First-principles data

DFT-r2SCAN run on Zr-Cu-Ag compound ZrCu4Ag (F-43m) finished: energy above hull (E_hull) = 0.0 meV/atom, cohesive energy (E_coh) = 4.18 eV/atom, DOS at EF = 0.61 per eV per atom, bare Sommerfeld coefficient = 8.70 mJ/(mol K²), D_calc = 9.03 g/cm3
DFT-r2SCAN run on Pd-Pt-Zn-Sn compound PdPtZn3Sn2 (P6_3/mmc) finished: energy above hull (E_hull) = 9 meV/atom, cohesive energy (E_coh) = 3.37 eV/atom, DOS at EF = 0.25 per eV per atom, bare Sommerfeld coefficient = 4.06 mJ/(mol K²), D_calc = 9.61 g/cm3, energy of formation including the spin-orbit interaction = -0.399 eV/atom
DFT-r2SCAN run on RhPd2Pt6 (C2/m) finished: energy above hull (E_hull) = 51 meV/atom, cohesive energy (E_coh) = 5.29 eV/atom, DOS at EF = 1.17 per eV per atom, bare Sommerfeld coefficient = 24.84 mJ/(mol K²), D_calc = 18.02 g/cm3, energy of formation including the spin-orbit interaction = 0.017 eV/atom
DFT-r2SCAN run on Sc-Rh compound Sc5Rh3 (P6_3/mcm) finished: energy above hull (E_hull) = 42 meV/atom, cohesive energy (E_coh) = 5.34 eV/atom, DOS at EF = 0.95 per eV per atom, bare Sommerfeld coefficient = 17.92 mJ/(mol K²), D_calc = 5.89 g/cm3
DFT-r2SCAN run on Hf-Co-Ni-In compound HfCoNiIn (F-43m) finished: energy above hull (E_hull) = 0.0 meV/atom, cohesive energy (E_coh) = 4.91 eV/atom, DOS at EF = 0.24 per eV per atom, bare Sommerfeld coefficient = 2.32 mJ/(mol K²), D_calc = 11.13 g/cm3, energy of formation including the spin-orbit interaction = -0.378 eV/atom
DFT-r2SCAN run on silver aluminum chromium sulfide Ag2AlCr2S6 (C2/m) finished: energy above hull (E_hull) = 87 meV/atom, cohesive energy (E_coh) = 3.85 eV/atom, DOS at EF = 0.08 per eV per atom, bare Sommerfeld coefficient = 2.0 mJ/(mol K²), D_calc = 4.00 g/cm3
DFT-r2SCAN run on LaPd4CuGa2 (R-3m) finished: energy above hull (E_hull) = 67 meV/atom, cohesive energy (E_coh) = 4.39 eV/atom, DOS at EF = 0.40 per eV per atom, bare Sommerfeld coefficient = 7.52 mJ/(mol K²), D_calc = 9.23 g/cm3
DFT-r2SCAN run on ordered Hf0.5Ti0.5Fe (Fm-3m) finished: energy above hull (E_hull) = 72 meV/atom, cohesive energy (E_coh) = 5.23 eV/atom, DOS at EF = 0.16 per eV per atom, bare Sommerfeld coefficient = 0.76 mJ/(mol K²), D_calc = 10.03 g/cm3, energy of formation including the spin-orbit interaction = -0.147 eV/atom
DFT-r2SCAN run on In-Ga-Sn compound InGaSn (Fmmm) finished: energy above hull (E_hull) = 130 meV/atom, cohesive energy (E_coh) = 2.70 eV/atom, DOS at EF = 0.42 per eV per atom, bare Sommerfeld coefficient = 2.97 mJ/(mol K²), D_calc = 6.95 g/cm3, energy of formation including the spin-orbit interaction = 0.132 eV/atom
DFT-r2SCAN run on V-Mo-Rh compound V3MoRh6 (P2_1/m) finished: energy above hull (E_hull) = 30 meV/atom, cohesive energy (E_coh) = 5.59 eV/atom, DOS at EF = 0.80 per eV per atom, bare Sommerfeld coefficient = 18.8 mJ/(mol K²), D_calc = 10.48 g/cm3
DFT-r2SCAN run on Nb-Ni-Al compound Nb3Ni6Al2 (Im-3m) finished: energy above hull (E_hull) = 44 meV/atom, cohesive energy (E_coh) = 5.31 eV/atom, DOS at EF = 0.82 per eV per atom, bare Sommerfeld coefficient = 21.2 mJ/(mol K²), D_calc = 7.97 g/cm3
r²SCAN+rVV10 run on gadolinium manganese iodide Gd3MnI3 (P2_1/m) finished: energy above hull (E_hull) = 0.0 meV/atom, cohesive energy (E_coh) = 3.98 eV/atom, DOS at EF = 0.29 per eV per atom, bare Sommerfeld coefficient = 4.83 mJ/(mol K²), D_calc = 6.61 g/cm3, energy of formation including the spin-orbit interaction = -1.017 eV/atom
DFT-r2SCAN run on Sc-V-Al compound Sc2VAl3 (R-3m) finished: energy above hull (E_hull) = 0.0 meV/atom, cohesive energy (E_coh) = 4.39 eV/atom, DOS at EF = 0.52 per eV per atom, bare Sommerfeld coefficient = 7.38 mJ/(mol K²), D_calc = 3.38 g/cm3
DFT-r2SCAN run on bismuth ruthenium oxide BiRu2O7 (I2_12_12_1) finished: energy above hull (E_hull) = 94 meV/atom, cohesive energy (E_coh) = 4.46 eV/atom, DOS at EF = 0.17 per eV per atom, bare Sommerfeld coefficient = 3.9 mJ/(mol K²), D_calc = 6.58 g/cm3, energy of formation including the spin-orbit interaction = -0.939 eV/atom
DFT-r2SCAN run on Sc12HfIn3 (P4/mmm) finished: energy above hull (E_hull) = 44 meV/atom, cohesive energy (E_coh) = 4.11 eV/atom, DOS at EF = 0.71 per eV per atom, bare Sommerfeld coefficient = 26.7 mJ/(mol K²), D_calc = 4.71 g/cm3, energy of formation including the spin-orbit interaction = -0.246 eV/atom
DFT-r2SCAN run on scandium bismuth phosphide Sc2BiP (R-3m) finished: energy above hull (E_hull) = 46 meV/atom, cohesive energy (E_coh) = 4.66 eV/atom, DOS at EF = 0.27 per eV per atom, bare Sommerfeld coefficient = 2.60 mJ/(mol K²), D_calc = 6.07 g/cm3, energy of formation including the spin-orbit interaction = -1.222 eV/atom
DFT-r2SCAN run on TiRh4 (I4/m) finished: energy above hull (E_hull) = 74 meV/atom, cohesive energy (E_coh) = 5.76 eV/atom, DOS at EF = 0.66 per eV per atom, bare Sommerfeld coefficient = 7.80 mJ/(mol K²), D_calc = 10.92 g/cm3
DFT-r2SCAN run on TiMn4Sn (F-43m) finished: energy above hull (E_hull) = 125 meV/atom, cohesive energy (E_coh) = 3.50 eV/atom, DOS at EF = 0.85 per eV per atom, bare Sommerfeld coefficient = 12.06 mJ/(mol K²), D_calc = 7.32 g/cm3, energy of formation including the spin-orbit interaction = -0.026 eV/atom
DFT-r2SCAN run on Y-Mg-Pd compound Y5Mg4Pd2 (Pbam) finished: energy above hull (E_hull) = 0.0 meV/atom, cohesive energy (E_coh) = 3.67 eV/atom, DOS at EF = 0.90 per eV per atom, bare Sommerfeld coefficient = 23.3 mJ/(mol K²), D_calc = 4.51 g/cm3
DFT-r2SCAN run on LaYCo2Sn2C (Cm) finished: energy above hull (E_hull) = 78 meV/atom, cohesive energy (E_coh) = 4.97 eV/atom, DOS at EF = 0.55 per eV per atom, bare Sommerfeld coefficient = 9.10 mJ/(mol K²), D_calc = 7.18 g/cm3, energy of formation including the spin-orbit interaction = -0.455 eV/atom
r²SCAN+rVV10 run on Tl3VSb3Se8 (R-3m) finished: energy above hull (E_hull) = 28 meV/atom, cohesive energy (E_coh) = 3.25 eV/atom, DOS at EF = 0.21 per eV per atom, bare Sommerfeld coefficient = 7.5 mJ/(mol K²), D_calc = 6.54 g/cm3, energy of formation including the spin-orbit interaction = -0.425 eV/atom
DFT-r2SCAN run on MnRuSi2 (P4/mmm) finished: energy above hull (E_hull) = 129 meV/atom, cohesive energy (E_coh) = 5.12 eV/atom, DOS at EF = 0.42 per eV per atom, bare Sommerfeld coefficient = 3.96 mJ/(mol K²), D_calc = 7.67 g/cm3
DFT-r2SCAN run on Y4InSn3 (Pmm2) finished: energy above hull (E_hull) = 19 meV/atom, cohesive energy (E_coh) = 4.39 eV/atom, DOS at EF = 0.58 per eV per atom, bare Sommerfeld coefficient = 10.88 mJ/(mol K²), D_calc = 6.19 g/cm3, energy of formation including the spin-orbit interaction = -0.811 eV/atom
DFT-r2SCAN run on Sc-Ni-Cu-Ag compound Sc4Ni2CuAg (R-3m) finished: energy above hull (E_hull) = 32 meV/atom, cohesive energy (E_coh) = 4.36 eV/atom, DOS at EF = 0.72 per eV per atom, bare Sommerfeld coefficient = 13.60 mJ/(mol K²), D_calc = 5.73 g/cm3
DFT-r2SCAN run on BaCaZn2 (Amm2) finished: energy above hull (E_hull) = 54 meV/atom, cohesive energy (E_coh) = 1.95 eV/atom, DOS at EF = 0.71 per eV per atom, bare Sommerfeld coefficient = 6.68 mJ/(mol K²), D_calc = 4.08 g/cm3
DFT-r2SCAN run on Ba2Sr6PdPt (Fm-3m) finished: energy above hull (E_hull) = 31 meV/atom, cohesive energy (E_coh) = 2.82 eV/atom, DOS at EF = 0.57 per eV per atom, bare Sommerfeld coefficient = 13.3 mJ/(mol K²), D_calc = 3.97 g/cm3, energy of formation including the spin-orbit interaction = -0.340 eV/atom
DFT-r2SCAN run on Mn-Co-Al compound Mn2CoAl3 (P4/mmm) finished: energy above hull (E_hull) = 14 meV/atom, cohesive energy (E_coh) = 4.04 eV/atom, DOS at EF = 0.36 per eV per atom, bare Sommerfeld coefficient = 5.16 mJ/(mol K²), D_calc = 5.32 g/cm3
DFT-r2SCAN run on Ca-La-Ni-Au compound CaLaNiAu (Amm2) finished: energy above hull (E_hull) = 58 meV/atom, cohesive energy (E_coh) = 4.04 eV/atom, DOS at EF = 0.75 per eV per atom, bare Sommerfeld coefficient = 7.08 mJ/(mol K²), D_calc = 7.43 g/cm3, energy of formation including the spin-orbit interaction = -0.533 eV/atom
DFT-r2SCAN run on Rh4Ir3Cu (C2/m) finished: energy above hull (E_hull) = 13 meV/atom, cohesive energy (E_coh) = 5.89 eV/atom, DOS at EF = 0.76 per eV per atom, bare Sommerfeld coefficient = 14.24 mJ/(mol K²), D_calc = 15.98 g/cm3, energy of formation including the spin-orbit interaction = -0.018 eV/atom
DFT-r2SCAN run on Ta-Ru compound TaRu (P4/mmm) finished: energy above hull (E_hull) = 76 meV/atom, cohesive energy (E_coh) = 7.48 eV/atom, DOS at EF = 0.92 per eV per atom, bare Sommerfeld coefficient = 4.34 mJ/(mol K²), D_calc = 14.89 g/cm3, energy of formation including the spin-orbit interaction = -0.363 eV/atom; vs measured: density = 14.83 g/cm³ (L1_0)
DFT-r2SCAN run on Y-Mg-Co compound Y2MgCo2 (Cmmm) finished: energy above hull (E_hull) = 4 meV/atom, cohesive energy (E_coh) = 4.00 eV/atom, DOS at EF = 0.65 per eV per atom, bare Sommerfeld coefficient = 7.60 mJ/(mol K²), D_calc = 4.89 g/cm3
r²SCAN+U run on barium iron indium oxide Ba3Fe2InO9 (P-3m1) finished: energy above hull (E_hull) = 49 meV/atom, DOS at EF = 0.18 per eV per atom, bare Sommerfeld coefficient = 6.5 mJ/(mol K²), D_calc = 6.62 g/cm3